Simulation summary

Task: estimate the PBE+U result for Cr2FeO7 [C2, #5].
Answer: net spin moment 0.00 μ_B/atom

Q: What does r2SCAN+rVV10 give for I6TiZr2 [P2_1/m, #11]?
A: The net spin moment is 0.00 μ_B/atom.

Q: What does r2SCAN give for CuTaS2 [P63/mmc]?
A: The net spin moment is 0.00 μ_B/atom.

Q: What does PBE give for antiperovskite La3NSn?
A: The net spin moment is 0.00 μ_B/atom.

Q: What does r2SCAN give for F6Hg2Sr [P-3m1, #164]?
A: The net spin moment is 0.00 μ_B/atom.

Task: estimate the HSE06 result for HfO3Zn [R3c, #161].
Answer: net spin moment 0.00 μ_B/atom

Task: estimate the r2SCAN result for barium disulfide [C2/c, #15].
Answer: net spin moment 0.00 μ_B/atom

Q: What does r2SCAN+U give for manganese carbonate [P6_322, #182]?
A: The net spin moment is 0.00 μ_B/atom.

Q: What does r2SCAN give for Cu4KSe3 [P4/mmm, #123]?
A: The net spin moment is 0.00 μ_B/atom.

Task: estimate the PBE result for magnesium fluoride [P6_3/mmc, #194].
Answer: net spin moment 0.00 μ_B/atom

Task: estimate the r2SCAN result for Be4ReSi [F-43m, #216].
Answer: net spin moment 0.00 μ_B/atom

Task: estimate the r2SCAN+D4 result for F7O2P3 [P1, #1].
Answer: net spin moment 0.00 μ_B/atom

Task: estimate the r2SCAN result for bismuth phosphate [P4/nbm, #125].
Answer: net spin moment 0.00 μ_B/atom

Q: What does r2SCANh give for As2O7Sn [C2, #5]?
A: The net spin moment is 0.00 μ_B/atom.

Q: What does r2SCAN+U give for Li2Mn2NiO5 [Immm, #71]?
A: The net spin moment is 0.00 μ_B/atom.

Q: What does r2SCAN+U give for Co3CrLiO5 [C2, #5]?
A: The net spin moment is 0.90 μ_B/atom.

Task: estimate the r2SCAN result for LaRe4Si2 [Cmmm].
Answer: net spin moment 0.00 μ_B/atom

Q: What does r2SCAN give for HMg3 [P6_3/m, #176]?
A: The net spin moment is 0.00 μ_B/atom.

Task: estimate the r2SCAN+U result for F4FeMn3O4 [C2, #5].
Answer: net spin moment 0.58 μ_B/atom

Task: estimate the r2SCAN result for Ag2BaRbTe4 [I4mm, #107].
Answer: net spin moment 0.00 μ_B/atom

Q: What does r2SCAN+D4 give for CCdClLu [P-3m1, #164]?
A: The net spin moment is 0.00 μ_B/atom.

Task: estimate the r2SCAN result for KNbN2 [P41212].
Answer: net spin moment 0.00 μ_B/atom

Task: estimate the r2SCAN+rVV10 result for Hg3TaOF5 [Cm].
Answer: net spin moment 0.00 μ_B/atom

Q: What does r2SCAN give for Si3TaTi4 [I4/mcm, #140]?
A: The net spin moment is 0.12 μ_B/atom.